| Compound | Symmetry | Functional | Result |
|---|---|---|---|
| orthorhombic nickel(II) tellurite | Pnma, orthorhombic | DFT-HSE06 | unit cell volume 233.2 Å³; number of atoms in the cell 20 |
| wurtzite gallium monoarsenide | - | DFT-PBE | unit cell volume 94.89 Å³; number of atoms in the cell 4 |
| cubic stannic sulfide | Fd-3m, cubic | DFT-r2SCAN | unit cell volume 1135 Å³; number of formula units Z 16 |
| Ga4AlAs5 | Imm2 | DFT-PBEsol | unit cell volume 460.4 Å³; number of formula units Z 2; volume per atom 23.02 Å³ |
| tetragonal zirconium cobalt germanide (ZrCoGe2) | P4/nmm, tetragonal | vdW-DF2 | unit cell volume 140.9 Å³; number of formula units Z 2; volume per atom 17.62 Å³ |
| triclinic Cs3SbH2 | P-1, triclinic | DFT-r2SCAN | unit cell volume 460.9 Å³; number of formula units Z 2 |
| monoclinic strontium cadmium antimonide (Sr11Cd6Sb12) | C2/m, monoclinic | DFT-r2SCAN | unit cell volume 1904 Å³; number of formula units Z 2 |
| SnGe3Si4 | I-42m | DFT-r2SCAN | unit cell volume 363.0 Å³; number of formula units Z 2; volume per atom 22.69 Å³ |
| rhombohedral Sn3Ge6Si | R3m, rhombohedral | PET-OMAD-S (machine-learned potential) | unit cell volume (hexagonal axes) 777.8 Å³; number of formula units Z 3 |
| rhombohedral sodium lanthanum thallium iodide (Na2LaTlI6) | R3, rhombohedral | DFT-r2SCAN | unit cell volume (hexagonal axes, Z = 3) 1303 Å³ |
| monoclinic Po3TeSe8 | C2, monoclinic | r²SCAN+D3(BJ) | unit cell volume (24 atoms) 700.8 Å³ |
| CuPt-ordered InGaAs2 | R3m | DFT-PBEsol | unit cell volume (hexagonal axes) 305.5 Å³; number of formula units Z 3; volume per atom 25.46 Å³ |
| monoclinic tantalum niobium nitride (Ta5NbN3) | Cm, monoclinic | DFT-PBE | unit cell volume (18 atoms) 242.9 Å³ |
| rhombohedral diantimony tritelluride | R-3m, rhombohedral | rev-vdW-DF2 | unit cell volume (hexagonal axes) 957.6 Å³; number of atoms in the cell 30 |
| Cs2KMoF6 | Fm-3m | DFT-HSE06 | unit cell volume (Z = 4) 799.6 Å³; volume per atom 19.99 Å³ |
| tetragonal Ca2CdSbBr3 | P4/mmm, tetragonal | SCAN | unit cell volume (Z = 1) 220.5 Å³ |